| Formula | Symmetry | Functional | Cell volume (hexagonal axes, 12 atoms) [Å³] | Volume per atom [Å³] |
|---|---|---|---|---|
| CaCu₃ | R3̄m | DFT (LDA) | 203.0 | 16.92 |